Task: estimate the r²SCAN result for Y6Fe3Ni in Cm.
Answer: magnetic moment per formula unit 0.00 μB

Task: estimate the GGA-PBEsol result for Np3Te4 in I-43d.
Answer: total spin moment 13.00 μB per formula unit

Task: estimate the r²SCAN result for xifengite (Fe₅Si₃).
Answer: net magnetic moment 0.00 μB/formula unit

Task: estimate the PW91 result for LiMnPO₄ (lithium manganese phosphate) in Fdd2 (remark: not the ground state).
Answer: magnetic moment per formula unit 5.00 μB

Q: What does r²SCAN give for Cd₂Pd₅Th in I4/mmm?
A: The net moment per formula unit is 0.00 μB.

Q: What does r²SCAN give for Co₃FeHf₄ in I4/mmm?
A: The total magnetic moment is 3.11 μB per formula unit.

Q: What does r²SCAN give for Be2ZrF8 in I-4?
A: The magnetic moment per formula unit is 0.00 μB.

Q: What does PBEsol+SOC give for LaGdO₃ in P6₃/mmc (remark: another spin order may be lower)?
A: The total spin moment is 6.95 μB/formula unit.

Q: What does HSE give for Y₂CaO₄ in Pnma?
A: The total magnetization is 0.00 μB per formula unit.

Task: estimate the r²SCAN result for CsCl-type MoTa.
Answer: total spin moment per formula unit 0.00 μB

Q: What does r²SCAN give for YWN3 in Ima2?
A: The net moment m per formula unit is 0.00 μ_B.

Q: What does r²SCAN give for Ni₄ZrGe₂ in P4₂/mnm?
A: The total spin moment is 0.00 μB per formula unit.